{"compound": "Hg2ZnTe3(010) surface", "space_group": "Cc", "system": "outermost layer Te, subsurface HgZnTe, from the bulk band edges", "method": "HSE06", "surface ionization energy [eV]": 5.31}